Simulation summary

crystal  method  remark  static dielectric constant ε0
amorphous Si59Mg33B8 oxide  DFT (r2SCAN)  a learned potential made the glass  5.746
amorphous germanium-tellurium-selenium (7 at.% Ge, 38 at.% Te and 55 at.% Se)  r2SCAN+rVV10  a learned potential made the glass  22.0